Computed values

* KLiNb2O6 (potassium lithium niobium oxide) (R3, rhombohedral): r2SCAN unit cell volume (hexagonal axes) 376.2 Å³, number of atoms in the cell 30, volume per atom 12.54 Å³
* Ba2OF2 (Ibam): r2SCAN unit cell volume 472.2 Å³, number of atoms in the cell 20